{"compound": "LuAl", "space_group": "Pnma, #62", "method": "r2SCAN+rVV10", "unit cell volume (8 atoms) [Å³]": 185.3, "volume per atom [Å³]": 23.16}
{"compound": "W2Nb2CN", "space_group": "P3m1", "method": "optB86b-vdW", "cell volume (Z = 1) [Å³]": 79.02}